Simulation summary

| crystal | symmetry | theory | result |
|---|---|---|---|
| In<sub>3</sub>Au<sub>12</sub>Mn | P4/mmm | r²SCAN | energy above the ground-state hull 33 meV atom⁻¹; cohesive energy 3.35 eV per atom; D(E<sub>F</sub>) 0.31 per eV per atom; bare electronic specific heat coefficient γ 11.7 mJ/(mol K²); density 15.86 g/cm3; formation energy with SOC -0.136 eV per atom |
| CuPtHf<sub>4</sub> | Cmmm | r²SCAN | energy above the ground-state hull 20 meV atom⁻¹; cohesive energy 6.32 eV per atom; D(E<sub>F</sub>) 0.60 per eV per atom; bare electronic specific heat coefficient γ 8.46 mJ/(mol K²); density 14.17 g/cm3; formation energy with SOC -0.480 eV per atom |
| ZnAg<sub>2</sub>La<sub>2</sub> | C2/m | r²SCAN | energy above the ground-state hull 25 meV atom⁻¹; cohesive energy 3.31 eV per atom; D(E<sub>F</sub>) 0.92 per eV per atom; bare electronic specific heat coefficient γ 10.90 mJ/(mol K²); density 7.24 g/cm3 |
| Nb<sub>4</sub>Hf<sub>2</sub>C<sub>3</sub>S<sub>3</sub> | C2/c | r²SCAN | energy above the ground-state hull 0.0 meV atom⁻¹; cohesive energy 6.99 eV per atom; D(E<sub>F</sub>) 0.29 per eV per atom; bare electronic specific heat coefficient γ 8.2 mJ/(mol K²); density 8.40 g/cm3; formation energy with SOC -1.139 eV per atom |
| AmMnBa<sub>3</sub>S<sub>6</sub> | R-3c | r2SCAN+rVV10 | energy above the ground-state hull 0.0 meV atom⁻¹; cohesive energy 4.89 eV per atom; D(E<sub>F</sub>) 0.32 per eV per atom; bare electronic specific heat coefficient γ 8.2 mJ/(mol K²); density 5.29 g/cm3; formation energy with SOC -2.059 eV per atom |
| Ga<sub>4</sub>Pd<sub>2</sub>RhBa | R-3m | r²SCAN | energy above the ground-state hull 53 meV atom⁻¹; cohesive energy 4.02 eV per atom; D(E<sub>F</sub>) 0.44 per eV per atom; bare electronic specific heat coefficient γ 8.32 mJ/(mol K²); density 7.86 g/cm3 |
| Mg<sub>5</sub>SrGe<sub>2</sub> | Immm | r²SCAN | energy above the ground-state hull 43 meV atom⁻¹; cohesive energy 2.59 eV per atom; D(E<sub>F</sub>) 0.28 per eV per atom; bare electronic specific heat coefficient γ 5.28 mJ/(mol K²); density 3.15 g/cm3 |
| AgRh<sub>2</sub>Sc<sub>3</sub> | P4/mmm | r²SCAN | energy above the ground-state hull 4 meV atom⁻¹; cohesive energy 5.11 eV per atom; D(E<sub>F</sub>) 0.48 per eV per atom; bare electronic specific heat coefficient γ 6.72 mJ/(mol K²); density 7.02 g/cm3 |
| GaPdNiLa | P-3m1 | r²SCAN | energy above the ground-state hull 43 meV atom⁻¹; cohesive energy 4.55 eV per atom; D(E<sub>F</sub>) 0.56 per eV per atom; bare electronic specific heat coefficient γ 5.28 mJ/(mol K²); density 7.96 g/cm3 |
| Co<sub>2</sub>FeGe<sub>4</sub> | C2/m | r²SCAN | energy above the ground-state hull 171 meV atom⁻¹; cohesive energy 4.18 eV per atom; D(E<sub>F</sub>) 0.05 per eV per atom; bare electronic specific heat coefficient γ 0.84 mJ/(mol K²); density 7.61 g/cm3 |
| Ta<sub>5</sub>Sb<sub>4</sub> | I4/m | r²SCAN | energy above the ground-state hull 0.0 meV atom⁻¹; cohesive energy 5.76 eV per atom; D(E<sub>F</sub>) 0.39 per eV per atom; bare electronic specific heat coefficient γ 8.37 mJ/(mol K²); density 12.19 g/cm3; formation energy with SOC -0.215 eV per atom |
| InCu<sub>5</sub>Sr | I-4m2 | r²SCAN | energy above the ground-state hull 137 meV atom⁻¹; cohesive energy 3.41 eV per atom; D(E<sub>F</sub>) 0.33 per eV per atom; bare electronic specific heat coefficient γ 5.39 mJ/(mol K²); density 7.54 g/cm3 |
| SrSiH | R-3m | r²SCAN | energy above the ground-state hull 32 meV atom⁻¹; cohesive energy 3.44 eV per atom; D(E<sub>F</sub>) 0.17 per eV per atom; bare electronic specific heat coefficient γ 1.17 mJ/(mol K²); density 3.25 g/cm3 |
| Pd<sub>7</sub>Mg<sub>12</sub>Ca<sub>2</sub> | P-6 | r²SCAN | energy above the ground-state hull 34 meV atom⁻¹; cohesive energy 3.06 eV per atom; D(E<sub>F</sub>) 0.34 per eV per atom; bare electronic specific heat coefficient γ 17.0 mJ/(mol K²); density 4.46 g/cm3 |
| Ni<sub>14</sub>TiSc | P4/mmm | r²SCAN | energy above the ground-state hull 55 meV atom⁻¹; cohesive energy 4.78 eV per atom; D(E<sub>F</sub>) 1.07 per eV per atom; bare electronic specific heat coefficient γ 40.3 mJ/(mol K²); density 8.45 g/cm3 |
| Ir<sub>2</sub>Mg<sub>2</sub>P | P4/mbm | r²SCAN | energy above the ground-state hull 116 meV atom⁻¹; cohesive energy 4.70 eV per atom; D(E<sub>F</sub>) 0.47 per eV per atom; bare electronic specific heat coefficient γ 5.55 mJ/(mol K²); density 9.63 g/cm3; formation energy with SOC -0.468 eV per atom |
| MnTi<sub>3</sub>P<sub>6</sub>O<sub>24</sub> | R3 | r2SCAN+U | energy above the ground-state hull 74 meV atom⁻¹; D(E<sub>F</sub>) 0.25 per eV per atom; bare electronic specific heat coefficient γ 20.4 mJ/(mol K²); density 2.87 g/cm3 |
| CaTi4S8 | R-3m | r²SCAN | energy above the ground-state hull 56 meV atom⁻¹; cohesive energy 5.07 eV per atom; D(E<sub>F</sub>) 0.36 per eV per atom; bare electronic specific heat coefficient γ 11.0 mJ/(mol K²); density 3.09 g/cm3 |
| GaZnPdSr | R3m | r²SCAN | energy above the ground-state hull 51 meV atom⁻¹; cohesive energy 3.11 eV per atom; D(E<sub>F</sub>) 0.46 per eV per atom; bare electronic specific heat coefficient γ 4.28 mJ/(mol K²); density 6.00 g/cm3 |
| NpMn<sub>2</sub>Li<sub>3</sub>Se<sub>6</sub> | C2/m | r²SCAN | energy above the ground-state hull 3 meV atom⁻¹; cohesive energy 3.83 eV per atom; D(E<sub>F</sub>) 0.41 per eV per atom; bare electronic specific heat coefficient γ 11.8 mJ/(mol K²); density 5.60 g/cm3; formation energy with SOC -1.270 eV per atom |
| HfNb2Mo3 | P4/mmm | r²SCAN | energy above the ground-state hull 66 meV atom⁻¹; cohesive energy 6.09 eV per atom; D(E<sub>F</sub>) 1.00 per eV per atom; bare electronic specific heat coefficient γ 14.10 mJ/(mol K²); density 10.53 g/cm3; formation energy with SOC -0.074 eV per atom |
| Pt<sub>2</sub>HfSc<sub>2</sub> | P4/mbm | r²SCAN | energy above the ground-state hull 117 meV atom⁻¹; cohesive energy 6.17 eV per atom; D(E<sub>F</sub>) 0.87 per eV per atom; bare electronic specific heat coefficient γ 10.30 mJ/(mol K²); density 11.19 g/cm3; formation energy with SOC -1.003 eV per atom |
| Zn<sub>2</sub>Cu<sub>4</sub>Ca<sub>3</sub> | C2/m | r²SCAN | energy above the ground-state hull 43 meV atom⁻¹; cohesive energy 2.90 eV per atom; D(E<sub>F</sub>) 0.48 per eV per atom; bare electronic specific heat coefficient γ 10.08 mJ/(mol K²); density 4.75 g/cm3 |
| Zr2Ni3Ga | P63/mmc | r²SCAN | energy above the ground-state hull 54 meV atom⁻¹; cohesive energy 5.21 eV per atom; D(E<sub>F</sub>) 0.72 per eV per atom; bare electronic specific heat coefficient γ 10.26 mJ/(mol K²); density 8.23 g/cm3 |
| RuY<sub>3</sub>Br<sub>3</sub> | P2<sub>1</sub>/m | r2SCAN+rVV10 | energy above the ground-state hull 7 meV atom⁻¹; cohesive energy 4.87 eV per atom; D(E<sub>F</sub>) 0.28 per eV per atom; bare electronic specific heat coefficient γ 4.62 mJ/(mol K²); density 5.13 g/cm3 |
| Ga<sub>4</sub>Rh<sub>2</sub>Zr<sub>3</sub> | P-6 | r²SCAN | energy above the ground-state hull 0.0 meV atom⁻¹; cohesive energy 5.19 eV per atom; D(E<sub>F</sub>) 0.41 per eV per atom; bare electronic specific heat coefficient γ 8.82 mJ/(mol K²); density 8.14 g/cm3 |
| YZn5 | P6/mmm | r²SCAN | energy above the ground-state hull 65 meV atom⁻¹; cohesive energy 2.19 eV per atom; D(E<sub>F</sub>) 0.38 per eV per atom; bare electronic specific heat coefficient γ 5.34 mJ/(mol K²); density 6.72 g/cm3 |
| Fe<sub>2</sub>Cr | P-3m1 | r²SCAN | energy above the ground-state hull 190 meV atom⁻¹; cohesive energy 4.08 eV per atom; D(E<sub>F</sub>) 0.81 per eV per atom; bare electronic specific heat coefficient γ 5.73 mJ/(mol K²); density 7.91 g/cm3 |
| Ta<sub>4</sub>ZrHf | F-43m | r²SCAN | energy above the ground-state hull 108 meV atom⁻¹; cohesive energy 7.22 eV per atom; D(E<sub>F</sub>) 1.89 per eV per atom; bare electronic specific heat coefficient γ 26.76 mJ/(mol K²); density 13.7 g/cm3; formation energy with SOC 0.089 eV per atom |
| Rh<sub>3</sub>MnLa<sub>2</sub>Sb<sub>4</sub> | P-4m2 | r²SCAN | energy above the ground-state hull 47 meV atom⁻¹; cohesive energy 4.65 eV per atom; D(E<sub>F</sub>) 0.43 per eV per atom; bare electronic specific heat coefficient γ 10.2 mJ/(mol K²); density 8.43 g/cm3; formation energy with SOC -0.882 eV per atom |
| ZrMnRuRh | F-43m | r²SCAN | energy above the ground-state hull 30 meV atom⁻¹; cohesive energy 5.73 eV per atom; D(E<sub>F</sub>) 0.77 per eV per atom; bare electronic specific heat coefficient γ 7.24 mJ/(mol K²); density 9.27 g/cm3 |
| Pd<sub>3</sub>YSi<sub>2</sub> | C2/m | r²SCAN | energy above the ground-state hull 10 meV atom⁻¹; cohesive energy 5.21 eV per atom; D(E<sub>F</sub>) 0.43 per eV per atom; bare electronic specific heat coefficient γ 6.12 mJ/(mol K²); density 7.73 g/cm3 |